Compound	Symmetry	Method	Result
Ba2Bi2O5	P21/c	r2SCAN+rVV10	unit cell volume (Z = 2) 329.4 Å³
CrAl	P4/nmm	HSE06	unit cell volume 50.96 Å³; number of atoms in the cell 4; volume per atom 12.74 Å³